Calculated properties

Task: estimate the r2SCAN result for hexagonal Zr5Cd4PbB8 [P-6m2].
Answer: unit-cell volume 263.0 Å³, number of formula units Z 1 and volume per atom 14.61 Å³

Task: estimate the r2SCAN result for monoclinic Nb2MoAl12 [Cm].
Answer: unit-cell volume 494.4 Å³, number of atoms in the cell 30 and volume per atom 16.48 Å³

Q: What does SevenNet-0 (machine-learned potential) give for NiAs-type NiTe?
A: The unit-cell volume (4 atoms) is 73.94 Å³.

Q: What does r2SCAN give for trigonal Y2O2S?
A: The unit-cell volume is 82.20 Å³, the number of formula units Z is 1 and the volume per atom is 16.44 Å³.